Calculated properties

Compound  Space group  System  Functional  Remark  Result  observed
BiPd3As  Immm  -  DFT-r2SCAN  -  maximum ρλ over the transport axes 17.3 ×10⁻¹⁶ Ω m²  -
Al8Mo3  C2/m  evaluated at temperature T = 300 K  DFT-r2SCAN  -  κ_lat (a axis) 14 W/(m K); κL along b 15 W/(m K); lattice thermal conductivity along the c axis 13 W/(m K)  -
double perovskite calcium magnesium tungstate  -  -  DFT-r2SCAN  -  average self-force constant of Ca 123 N/m; average self-force constant of Mg 172 N/m; average self-force constant of W 653 N/m; average self-force constant of O 218 N/m  -
ordered VRuSb0.5As0.5  Pm  -  DFT-r2SCAN  -  splitting of the top two valence bands 0.00 eV  -
Sn6Ga2Ba  P4/mmm  -  DFT-r2SCAN  -  occupation n_5p per Ba atom 6.0; band center ε_5p − EF of occupied Ba states -14.04 eV; occupation n_4s per Ga atom 1.3; band center ε_4s − EF of occupied Ga states -6.29 eV; occupation n_4p per Ga atom 2.3; band center ε_4p − EF of occupied Ga states -3.36 eV  -
CaY4Rh5  P4/mmm  -  DFT-PBEsol  -  bulk elastic modulus 107 GPa  -
NaAlSiO4  I-4  on the lattice of AgAlSiO4  HSE06+BSE  -  lowest direct exciton binding energy 1.266 eV; n at 589 nm including e–h interaction 1.571  unstrained NaAlSiO4 (nephelite, P63): refractive index = 1.537 (at 589 nm, single value)
AlMgF6  Fm-3m  -  DFT-r2SCAN  -  Curie temperature 127 K; mean-field critical temperature 194 K; paramagnetic Curie–Weiss temperature 194 K; width of the magnon spectrum 910 meV  -
LaSr2Se3  P-3m1  -  r2SCAN+rVV10  -  maximum ρλ over the transport axes 160 ×10⁻¹⁶ Ω m²  -
PbBi6O4(PO4)4  P-1  holes  r2SCAN + spin-orbit coupling  -  S (900 K, doping 1e+18 cm⁻³) 785 uV/K; S (900 K, doping 1e+19 cm⁻³) 587 uV/K; S (900 K, doping 1e+20 cm⁻³) 389 uV/K; S (900 K, doping 1e+21 cm⁻³) 194 uV/K  -
rock-salt lanthanum monoxide  Fm-3m  ε_biax = -3% in the (001) plane  TM  -  volume per atom 16.1 Å3/atom  -
FeRhTa  P63/mmc  -  DFT-HSE06  -  mean density of states in a window of roughly ±0.2 eV centred on EF 0.255 states/eV per atom; isotropic shear modulus μ (Hill approximation) 131.8 GPa; Hill-averaged Young's modulus 341.1 GPa; C11 517.5 GPa; C12 212.9 GPa; C13 118.9 GPa  -
Ba4In2Se2S5  P4/mbm  -  r2SCAN and r2SCAN+rVV10  -  ε∞ 5.36; lattice contribution to the static dielectric constant 7.36; refractive index (RI) 2.31; refractive index anisotropy (Δn) 0.123; normal-incidence reflectance below the band gap 0.157; αe 52.3 Å³ per formula unit  -
BiSr2I  R-3m  temperature: 900, bands: hse06, carriers: electrons, doping: 19  phonons at Γ and the response to a field (r2SCAN+rVV10)  -  zero-frequency dielectric constant ε(0) given to AMSET 11.7; effective PO phonon energy ħω_PO 15 meV  -
ordered In0.4Ga0.4Al0.2Sb  I-4m2  (100) slab, slab thickness = 6.7 Å  HSE12s  -  conduction band minimum below the vacuum level 4.53 eV  -
Ni8Co3  C2/m  -  DFT-r2SCAN  -  mean net atomic charge of Co from Bader analysis 0.17 e; mean net atomic charge of Ni from Bader analysis -0.06 e  -
Fe4NdSb12  Im-3  -  DFT-r2SCAN  -  elastic stiffness constant C11 183 GPa; elastic stiffness constant C12 23.2 GPa; elastic stiffness constant C44 49.6 GPa  -
RhAuSr2O6  C2/m  -  DFT-r2SCAN  -  EFG tensor eigenvalue Vzz for Sr -8.68 ×10²¹ V/m²; strontium electric field gradient (EFG) asymmetry parameter 0.49; unsigned quadrupole coupling constant (QCC) of Sr 64.0 MHz; highest Sr NQR frequency 10.5 MHz; EFG tensor eigenvalue Vzz for Rh -2.94 ×10²¹ V/m²  -
Cu2Pt9Co  P4/mmm  -  DFT-r2SCAN  -  d(log moment)/d(log volume) 0.40; bulk modulus of elasticity 244 GPa  -
Ba2SmSbO6  Fm-3m  (210) surface  DFT-r2SCAN  -  surface energy σ 1.32 J/m^2  -
Pd2Ca3Ge7  Cmmm  -  DFT-r2SCAN  -  Ca 3d contribution to N(EF) in states per eV per Ca atom 0.29; Pd 4d contribution to N(EF) in states per eV per Pd atom 0.23; Ge 4s contribution to N(EF) in states per eV per Ge atom 0.086; Ge 4p contribution to N(EF) in states per eV per Ge atom 0.43  -
BiPd6Fe  Fm-3m  -  DFT-r2SCAN  -  absolute local spin moment on Fe including SOC 3.59 μ_B  -
Ge3As4  P-43m  -  DFT-PBEsol  -  lowest zone-center optical phonon frequency (negative if imaginary) 68.63 1/cm  -
Ga2BP3  P3m1  ε_biax = -0.75% in the (0001) plane  DFT-r2SCAN  without LO-TO splitting  top zone-centre optical mode 727 1/cm  -